[N12] CoLaNSn [P4/nmm] (remark: doubtful): volume of the unit cell = 140.3 Å³, number of formula units Z = 2
[HSE06] Cl6CsMnSc [P312]: volume of the unit cell = 295.4 Å³, number of formula units Z = 1
[r2SCAN+SOC] MgPtSbZn [F-43m]: unit cell volume (16 atoms) = 289.2 Å³
[PET-OMAD-S (machine-learned potential)] AlIn5N6 [R3]: cell volume (hexagonal axes, Z = 3) = 523.6 Å³
[LDA] AlGaIn3N8Sc3 [Cm]: cell volume = 348.3 Å³, number of formula units Z = 2
[MEAM (force field)] face-centered cubic titanium: unit-cell volume (4 atoms) = 69.49 Å³
[r2SCAN] BaCd2Cs2S4 [C2/m]: unit cell volume = 585.6 Å³, number of formula units Z = 2, volume per atom = 32.53 Å³
[PBEsol] MoPd3 [P6_3/mmc]: unit cell volume (8 atoms) = 116.6 Å³